Computed values

formula; space group; system; observed; functional; remark; result
Ag7Sb35Se58 glass; -; -; -; r2SCAN+rVV10; a learned potential made the glass; "phonon entropy at room temperature 5.48 k_B per atom; zero-point energy 21.2 meV per atom"
Ca6Au5P; Immm; -; -; DFT (r2SCAN); -; "energy above the hull (EAH) 49 meV per atom; cohesive energy (E_coh) 3.65 eV per atom; N(EF) 0.41 per eV per atom; unrenormalized Sommerfeld coefficient γ0 11.6 mJ/(mol K²); theoretical density 7.51 g/cm³; spin-orbit-corrected formation energy per atom -0.894 eV per atom"
Cu2AgGa8; C2/m; -; -; DFT (r2SCAN); -; "energy above the hull (EAH) 144 meV per atom; cohesive energy (E_coh) 2.95 eV per atom; N(EF) 0.34 per eV per atom; unrenormalized Sommerfeld coefficient γ0 8.9 mJ/(mol K²); theoretical density 6.87 g/cm³"
Ag2Al2Te3Se; C2; -; -; r2SCAN+rVV10; -; "CV,m at 50 K 86.4 J/(mol K); CV,m at 100 K 136.8 J/(mol K); CV,m at 200 K 175.2 J/(mol K); CV,m at 298 K 187.2 J/(mol K); CV,m at 600 K 196.0 J/(mol K); CV,m at 1000 K 198.4 J/(mol K)"
Fe2RuIr8; C2/m; -; -; PBEsol+DMFT; not the ground state; γel 48.06 mJ/(mol K²)
ScTiPtGa; P4mm; -; -; PBEsol+DMFT; -; γel 9.472 mJ/(mol K²)
Ni3Rh3Ga2; Pmmm; -; -; DFT (r2SCAN); -; "energy above the hull (EAH) 83 meV per atom; cohesive energy (E_coh) 4.82 eV per atom; N(EF) 0.67 per eV per atom; unrenormalized Sommerfeld coefficient γ0 12.56 mJ/(mol K²); theoretical density 10.31 g/cm³"
KPdNpSe3; Cmcm; -; -; r2SCAN+rVV10; -; "energy above the hull (EAH) 57 meV per atom; cohesive energy (E_coh) 4.34 eV per atom; N(EF) 0.42 per eV per atom; unrenormalized Sommerfeld coefficient γ0 5.94 mJ/(mol K²); theoretical density 6.64 g/cm³; spin-orbit-corrected formation energy per atom -1.261 eV per atom"
Ni5SiSe2; I4/mmm; 2D slab, 2L; -; PBEsol+DMFT; -; γel 11.520 mJ/(mol K²)
Zr6PdZn; Pm-3; -; -; DFT (r2SCAN); -; "energy above the hull (EAH) 66 meV per atom; cohesive energy (E_coh) 5.17 eV per atom; N(EF) 1.27 per eV per atom; unrenormalized Sommerfeld coefficient γ0 24.00 mJ/(mol K²); theoretical density 7.26 g/cm³"
LaNi2SnP (100) surface; P4/nmm; 4.3 Å thick layer; -; PBEsol+DMFT; -; γel 7.385 mJ/(mol K²)
RbCd(SO4)2; P-3; -; -; DFT (r2SCAN); -; "energy above the hull (EAH) 82 meV per atom; cohesive energy (E_coh) 4.05 eV per atom; N(EF) 0.68 per eV per atom; unrenormalized Sommerfeld coefficient γ0 19.3 mJ/(mol K²); theoretical density 3.52 g/cm³"
LiRhIn2; Fm-3m; -; -; PET-OMAD-S (machine-learned potential); -; "frequency of the lowest Γ-point optical mode (negative values denote imaginary frequencies) 139.0 cm^-1; average linear CTE at room temperature 15.07 ppm/°C; Grüneisen constant γ at room temperature 1.899; Cp (300 K) 95.28 J/(mol K); entropy (298.15 K) 140.16 J/(mol K)"
AlB2-type CrB2; -; -; Sommerfeld coefficient 13.59 mJ/(mol K²); PBEsol+DMFT; -; γel 13.155 mJ/(mol K²)
Y2Zr2O7; Fd-3m; -; Y2Zr2O7 (Fm-3m): heat capacity 215.03 J/(mol K) (298 K); DFT (r2SCAN); -; "CV,m at 50 K 41 J/(mol K); CV,m at 100 K 99 J/(mol K); CV,m at 200 K 178 J/(mol K); CV,m at 298 K 218 J/(mol K); CV,m at 600 K 257 J/(mol K); CV,m at 1000 K 267 J/(mol K)"
amorphous Zn54Ge26W20 oxide; -; -; -; r2SCAN+rVV10; a learned potential made the glass; "phonon entropy at room temperature 2.65 k_B per atom; zero-point energy 69.2 meV per atom"